Crystal, Symmetry, Case, Functional, "Constant-volume heat capacity at 298 K (PBEsol, harmonic approximation) [J/(mol K)]", expt.
zinc-blende ZnS, F-43m, -, "PBEsol, harmonic, at constant volume", 45.0, "heat capacity = 10.8 cal/(mol K) (sphalerite, 298 K)"
NaInSe2, "I4/mcm, #140", element: Na, "PBEsol, harmonic, at constant volume", 96.4, -
RuOsB2, "P-6m2, #187", element: Ru, "PBEsol, harmonic, at constant volume", 72.8, -
K2Ti(BO3)2, "R-3m, #166", -, "PBEsol, harmonic, at constant volume", 187, -
SnIr2Se2S, "Pm, #6", element: Sn, "PBEsol, harmonic, at constant volume", 138.6, -
Mg3Rh4As, Im-3m, element: As, "PBEsol, harmonic, at constant volume", 181.6, -
tetragonal thallium indium ditelluride (TlInTe2), -, element: Tl, "PBEsol, harmonic, at constant volume", 98.0, -
VCr2B2, P42/mnm, -, "PBEsol, harmonic, at constant volume", 89.0, -
LuTcB4, "Cmmm, #65", -, "PBEsol, harmonic, at constant volume", 97.8, -
MgGa2, "P63/mmc, #194", at: M, "PBEsol, harmonic, at constant volume", 71.4, -
ThIr2BeB, "I4mm, #107", element: Ir, "PBEsol, harmonic, at constant volume", 105.0, -
RaSn2P2, "P42mc, #105", element: Ra, "PBEsol, harmonic, at constant volume", 117.5, -
KAlSi2O6, P21, -, "PBEsol, harmonic, at constant volume", 165, "KAlSi2O6 (leucite, I41/a): heat capacity = 164.1 J/(mol K) (298 K)"
TiPd3Zn2H, "P4/mmm, #123", -, "PBEsol, harmonic, at constant volume", 148.4, -
NbZn2Ga, "P42/mmc, #131", -, "PBEsol, harmonic, at constant volume", 94.0, -
Li3NbO4, P63mc, -, "PBEsol, harmonic, at constant volume", 145.6, -